Computed values

At the r2SCAN level, Co2SbAs in Pmma shows a unit-cell volume (8 atoms) of 122.8 Å³ and a volume per atom of 15.35 Å³.
At the PBEsol level, BaLa3Sr4Zn2 in Amm2 shows a unit-cell volume (Z = 2) of 781.2 Å³.